[PBEsol+DMFT] Ge2MoTe4 (space group C2/m): electronic specific-heat coefficient γ = 6.930 mJ/(mol K²)
[PBEsol+DMFT] Co2PtCu2(1 1 0) slab (space group Immm, no. 71), 4.2 Å film: electronic specific-heat coefficient γ = 146.30 mJ/(mol K²)
[PBEsol+DMFT] VTaAl6 (space group P4/mmm): electronic specific-heat coefficient γ = 4.160 mJ/(mol K²)
[PBEsol+DMFT] Ti6CrSb2 (space group Amm2): electronic specific-heat coefficient γ = 23.715 mJ/(mol K²)
[PBEsol+DMFT] K2MgCoH6 (space group P-3m1, no. 164), at 5 GPa: electronic specific-heat coefficient γ = 9.45 mJ/(mol K²)
[PBEsol+DMFT] NbNi7 (space group P-6m2, no. 187): electronic specific-heat coefficient γ = 26.008 mJ/(mol K²)
[PBEsol+DMFT] TaRhPtZn (space group I-4m2): electronic specific-heat coefficient γ = 3.188 mJ/(mol K²)
[PBEsol+DMFT] Co3Zn(11-20) slab (space group R-3m, no. 166), 5.0 Å film: electronic specific-heat coefficient γ = 79.40 mJ/(mol K²)
[PBEsol+DMFT] Ca2VO4 (space group I4/mmm, no. 139): electronic specific-heat coefficient γ = 28.322 mJ/(mol K²)
[PBEsol+DMFT] FePdS2 (space group P-6m2), on the lattice of VPdS2: electronic specific-heat coefficient γ = 22.120 mJ/(mol K²)
[PBEsol+DMFT] VIr (space group C2/m, no. 12): electronic specific-heat coefficient γ = 6.734 mJ/(mol K²)
[PBEsol+DMFT] TiTa2Se4 (space group C2/m), (110) surface, 13.1 Å film: electronic specific-heat coefficient γ = 30.639 mJ/(mol K²)
[PBEsol+DMFT] Mn2Ni3 (space group R-3m, no. 166), -3.6% biaxial strain in the (10-10) plane: electronic specific-heat coefficient γ = 36.680 mJ/(mol K²)
[PBEsol+DMFT] Co6BSn2 (space group P-62m), on the lattice of Co6BGe2: electronic specific-heat coefficient γ = 66.213 mJ/(mol K²)
[PBEsol+DMFT] Ni3O8 (space group R-3, no. 148) (remark: not the ground state): electronic specific-heat coefficient γ = 78.09 mJ/(mol K²)
[PBEsol+DMFT] Ti3Au5(1 1 0) slab (space group P4/mmm, no. 123), 4.8 Å film: electronic specific-heat coefficient γ = 69.408 mJ/(mol K²)